Simulation summary

cubic perovskite NbBaO3 in Pm-3m | PBEsol+DMFT | Sommerfeld coefficient 4.540 mJ/(mol K²)
CoSrGe2 in R-3m, (11-20) surface, 6.0 Å slab | PBEsol+DMFT | Sommerfeld coefficient 15.524 mJ/(mol K²)
Fe2Mn in C2/m, +3% uniaxial strain along [010], other dimensions held | PBEsol+DMFT | Sommerfeld coefficient 29.493 mJ/(mol K²)
NiZrHf2 in P4/mmm | PBEsol+DMFT | Sommerfeld coefficient 8.576 mJ/(mol K²)
Al3Cu2Co in P-3m1 | PBEsol+DMFT | Sommerfeld coefficient 4.758 mJ/(mol K²)
NiCo6Ag in P4/mmm, at 3 GPa | PBEsol+DMFT | Sommerfeld coefficient 234.40 mJ/(mol K²)
V2NbTiN4 in P3m1 | PBEsol+DMFT | Sommerfeld coefficient 11.968 mJ/(mol K²)
TiAs in P63/mmc | PBEsol+DMFT | Sommerfeld coefficient 2.532 mJ/(mol K²)
Pt3RhCa2 in R-3m | PBEsol+DMFT | Sommerfeld coefficient 5.682 mJ/(mol K²)
SnInCo2Ir2Hf2 in P-4m2, lattice parameters set to Hf2Ir2Co2ZnIn values | PBEsol+DMFT | Sommerfeld coefficient 49.336 mJ/(mol K²)
GaNiPtRh in F-43m, ε_biax = +2.25% in the (110) plane, all other strains zero | PBEsol+DMFT | Sommerfeld coefficient 30.124 mJ/(mol K²)
Al2Pt4TiY in P-6m2, lattice parameters set to YScPt4Al2 values | PBEsol+DMFT | Sommerfeld coefficient 13.016 mJ/(mol K²)
VNi6Ge6 in P6/mmm | PBEsol+DMFT | Sommerfeld coefficient 52.83 mJ/(mol K²)
CoRh2Mo3 in P-6m2, at a pressure of 2 GPa | PBEsol+DMFT | Sommerfeld coefficient 21.192 mJ/(mol K²)
Nb4Ta5 in I4/mmm | PBEsol+DMFT | Sommerfeld coefficient 29.556 mJ/(mol K²)
Co9NbTa2 in R-3m | PBEsol+DMFT | Sommerfeld coefficient 32.53 mJ/(mol K²)